Simulation summary

formula & space group & theory & result \\
\hline
ScGa2 & Cmmm & r2SCAN & unit-cell volume (Z = 4) 212.0 Å³; volume per atom 17.67 Å³ \\
antiperovskite Ti3AlN & - & SCAN+rVV10 & unit-cell volume (Z = 1) 69.48 Å³ \\
TiV2NbO8 & C2/m & PET-OMat-S (machine-learned potential) & unit-cell volume 266.0 Å³; number of atoms in the cell 24 \\
Sr2ZnPBi & P21/m & r2SCAN & unit-cell volume 311.2 Å³; number of atoms in the cell 10 \\